Computed values

delafossite CuScO2 (No. 166), Co-for-Sc substitution by r2SCAN with HSE06 band edges -> emission linewidth at 300 K for hole capture by the -2 charge state 0.42 eV
ZnPaBr6 (No. 12) by r2SCAN+rVV10 -> mean atomic volume 31 Å³/atom
CsCoPdF6 (Imma) by r2SCAN+U -> distance to the convex hull 18 meV per atom, crystallographic density D_x 4.62 g/cm³
MgCd4Se5 (P3m1) by HSE06, of the electrons alone, at long wavelengths -> n_max − n_min 0.003, index of refraction (n) 2.365
ordered Hf0.5Zr0.5MnFeP2 (No. 21) by r2SCAN meta-GGA -> density of states within about 0.4 eV of the Fermi energy 0.514 states/eV per atom, maximum zone-centre phonon frequency ω_max of the modelled cell 469.8 1/cm, energy relative to the composition-weighted average of ZrMnFeP2 and HfMnFeP2 in their I-4m2 forms 0.710 meV per atom
ScRhGa4 (No. 63) by r2SCAN meta-GGA -> E_f -0.6 eV/atom
ZnSc2F8 (C2/m) by r2SCAN shifted to the HSE06 gap -> direct optical absorption onset E_onset at 1 μm⁻¹ 8.55 eV, calculated absorption onset energy minus bandgap 0.22 eV, direct optical absorption onset E_onset at 10 μm⁻¹ 9.29 eV, α_direct at λ = 589 nm 0.00 per μm, theoretical maximum power conversion efficiency of a 0.5 μm thick solar cell from direct absorption 0.0 %
BaNi2Cu (No. 166) by r2SCAN meta-GGA -> number of electrons in occupied 5p states per Ba atom 6.0, centre of gravity of the occupied Ba 5p states with respect to the Fermi energy -13.82 eV, number of electrons in occupied 3d states per Ni atom 9.0, centre of gravity of the occupied Ni 3d states with respect to the Fermi energy -1.56 eV, number of electrons in occupied 3d states per Cu atom 9.8, centre of gravity of the occupied Cu 3d states with respect to the Fermi energy -2.98 eV
RbMgBi (No. 129) by r2SCAN meta-GGA -> calculated widest gap in the density of states around E_F 0.842 eV, calculated energy of the lowest unoccupied state relative to the highest occupied state 0.842 eV
2H-WS2 (No. 194), Ge-for-S substitution, under the most favorable growth conditions for the defect by r2SCAN+rVV10 with HSE06 band edges -> formation energy E_f of the defect with charge 0 for a Fermi level at the top of the valence band 2.71 eV, formation energy E_f of the defect with charge -1 for a Fermi level at the top of the valence band 2.75 eV, formation energy E_f of the defect with charge -2 for a Fermi level at the top of the valence band 3.79 eV
K2Bi8Se13 (No. 12), absolute temperature 300 K by r2SCAN+rVV10 -> median velocity of phonons carrying heat along the best-conducting direction 1.2 km s⁻¹, median relaxation time of heat-carrying phonons along the highest-κ direction 12 ps
RbCl (110)/ZnAl2O4 (110) by r2SCAN+rVV10 -> work of separation W_sep 0.570 J m⁻², minimum interfacial distance 2.34 angstrom, interfacial dipole energy -1.65 eV
RbPbBr3 (No. 62) by r2SCAN+rVV10 -> mean atomic volume 35 Å³/atom
Y3Co2Ga (No. 123), -0.75% equibiaxial strain in (001) by r2SCAN meta-GGA (remark: doubtful) -> total magnetic moment per atom 0.2 μB per atom
ordered Hg0.5Zn0.5Se (No. 122), holes in the valence band by HSE06 + SOC -> thermoelectric power at 300 K and a carrier density of 1e+18 cm⁻³ 477 uV/K, thermoelectric power at 300 K and a carrier density of 1e+19 cm⁻³ 285 uV/K, thermoelectric power at 300 K and a carrier density of 1e+20 cm⁻³ 121 uV/K, thermoelectric power at 300 K and a carrier density of 1e+21 cm⁻³ 44 uV/K
NaCeTi2O6 (No. 31) by r2SCAN+U -> electron effective mass m* 1.10 mₑ